formula; space group; case; theory; remark; ω_max(Γ) [1/cm]
HgAg2GeS2Te2; Fmm2; -; PET-OMAD-S (machine-learned potential); without LO-TO splitting; 323
C3H9AlCl3P; P21/m; -; r²SCAN+rVV10; without LO-TO splitting; 3141
PdAuSb2; P-3m1; -; MACE-MPA-0 (machine-learned potential); without LO-TO splitting; 150
Ga3RhY2; Cm; -; DFT-PBEsol; without LO-TO splitting; 223
Mo2Hf2CN2; Imm2; -; DFT-PBEsol; without LO-TO splitting; 631
AlIn3F6; Fmmm; -; DFT (r2SCAN); "has imaginary modes; without LO-TO splitting"; 541
Mo5W2Al; I4/mmm; -; hybrid DFT (HSE06); without LO-TO splitting; 328
MoW4Nb; C2/m; at 6 GPa; DFT (r2SCAN); without LO-TO splitting; 282
CdCaSrP2; Cmc21; -; r²SCAN+rVV10; without LO-TO splitting; 290
Zn2SiO4; Pc; -; DFT (r2SCAN); without LO-TO splitting; 937
AuMn3V2; P63/mmc; -; MACE-MPA-0 (machine-learned potential); without LO-TO splitting; 258
Zn4SSe3; I-42m; -1% uniaxial strain along [001]; DFT-PBEsol; without LO-TO splitting; 299
Mn3Ru3Pt2Ni2; P4mm; -; PET-OMat-S (machine-learned potential); "not the ground state; without LO-TO splitting"; 250
AlInP2; I-42d; +3% biaxial strain in the (001) plane; DFT (LDA); without LO-TO splitting; 426
Al5N2PAs2; R3m; at 2 GPa; DFT (r2SCAN); without LO-TO splitting; 732
CrSbSe3; P21/m; -; r²SCAN+rVV10; without LO-TO splitting; 264
ZrSi2CGe2; Imm2; +3% biaxial strain in the (100) plane; DFT (r2SCAN); without LO-TO splitting; 800
CuAu2Pt3; P-3m1; -1.5% uniaxial strain along [1-100]; SevenNet-l3i5 (machine-learned potential); without LO-TO splitting; 223
SnGaMg5; P4/mmm; -; hybrid DFT (HSE06); without LO-TO splitting; 272
ZnHgS2; Pmn21; -; DFT-PBEsol; without LO-TO splitting; 324
BiBaO2I; I4mm; +6.75% shear strain between [100] and [001]; DFT (r2SCAN); without LO-TO splitting; 405
α-SnO; -; -; r²SCAN+rVV10; without LO-TO splitting; 480
TlSiS3; P-31m; +0.5% biaxial strain in the (0001) plane; vdW-DF3-opt1; without LO-TO splitting; 512
P2O2Te; I4/mmm; -; DFT-PBEsol; without LO-TO splitting; 427
SrSnP2O8; C2/m; -; DFT (r2SCAN); "has imaginary modes; without LO-TO splitting"; 1202
CuTa3; Cmmm; -; PET-OMAD-S (machine-learned potential); without LO-TO splitting; 211
La2AuAg3; Pmm2; at 1 GPa; DFT-PBEsol; without LO-TO splitting; 166
Rb2SBr4; I4/mmm; -; hybrid DFT (HSE06); without LO-TO splitting; 209
Pt8Mg; I4/mmm; -; DFT-PBEsol; without LO-TO splitting; 303
Ru2Ti; P-6m2; -; DFT-PBEsol; without LO-TO splitting; 275
Li5LaF8; I-4m2; -; PET-MAD-S 1.6 (machine-learned potential); without LO-TO splitting; 546
AlInSbBi; Pmm2; -; DFT (r2SCAN); without LO-TO splitting; 295